DFT results

Q: What does a learned potential, harmonic, on a structure that the potential relaxed and DFT didn't give for rhombohedral bismuth ferrite (BiFeO3) (R3c)?
A: The upper edge divided by lower edge of the lowest-frequency gap in the phonon spectrum computed with a machine-learning force field (1 without a gap) is 1.19, the ZPE (MLIP) is 56.4 meV per atom and the harmonic lattice entropy at 298 K from ML force field phonons is 117.5 J/(mol K).